Within r2SCAN meta-GGA, Rb5In4I9 (P4) is found to have a net magnetization of 0.00 μB per atom. HfMg3B4 (P-6m2) was studied in DFT (PBEsol), where its net magnetization equals 0.00 μB per atom.